Simulation summary

RhNi2Se6 (space group C2/m, No. 12) by r²SCAN+rVV10 -> states at the Fermi level 0.24 per eV per atom
C5HN7 (space group P2_1/c, No. 14) by r²SCAN+rVV10 -> electrons per atom (filled shells, C 2p) 2.1, band centre from the valence band top (filled shells, C 2p) -5.17 eV, electrons per atom (filled shells, H 1s) 0.5, band centre from the valence band top (filled shells, H 1s) -8.97 eV, electrons per atom (filled shells, N 2p) 3.2, band centre from the valence band top (filled shells, N 2p) -4.54 eV
Rb2NbI2Cl4 (space group Fmmm) by r²SCAN+rVV10 -> hole mass (along b) 8.7 m_e, hole mass (along c) 11 m_e
Zn5Co4 (space group I4/mmm, No. 139) by DFT-r2SCAN -> elastic constant (C11) 250 GPa, elastic constant (C12) 40.8 GPa, elastic constant (C13) 119 GPa, elastic constant (C33) 188 GPa, elastic constant (C44) 97.4 GPa, elastic constant (C66) 28.4 GPa
SrCaC2O6 (space group Pmc2_1, No. 26) by DFT-r2SCAN -> energy above hull 3 meV/atom, cohesive energy 6.06 eV/atom, density 3.34 g/cm³
Sn3HfS5Te3 (space group P3m1, No. 156) by HSE06+D3(BJ) (remark: doubtful: it includes the strain energy of another functional's geometry) -> formation energy -0.61 eV/atom
Ta2YLaO8 (space group P2, No. 3) by SCAN+rVV10 -> theoretical smallest direct gap 4.648 eV
Ba3GeAlSn2 (space group Imm2, No. 44) by BEEF-vdW -> formation energy -0.57 eV/atom